Calculated properties

When tetragonal titanium dioxide (TiO2) (space group I4_1/amd) is calculated with a learned potential, harmonic, on a structure that the potential relaxed and DFT didn't, the lowest optical phonon at Γ (negative if imaginary) by a learned potential is 117 cm⁻¹, the highest phonon at Γ without the LO shift by a learned potential is 650 cm⁻¹, the lowest phonon among the waves that double the cell (negative if imaginary) by a learned potential is 71 cm⁻¹, the most imaginary phonon (negative, or 0 if there is none) by a learned potential is 0 cm⁻¹, the top of the phonon spectrum by a learned potential is 905 cm⁻¹ and the mean phonon frequency by a learned potential is 398.3 cm⁻¹. In experiments on TiO2 (rutile, P42/mnm), the highest zone-centre phonon is 826 cm⁻¹ (single crystal, B2g mode).